When Lu2ZnNi2 (Immm) is calculated with HSE06, the unit cell volume (10 atoms) is 176.1 Å³ and the volume per atom is 17.61 Å³.

We ran PBEsol on MoTa2Nb4 (C2/m) and found that its unit cell volume (14 atoms) is 240.4 Å³.